First-principles data

| Crystal | Space group | Method | Theoretical band gap [eV] |
|---|---|---|---|
| MnBr2Cl | No. 52 | hybrid DFT (HSE06) | 0.33 |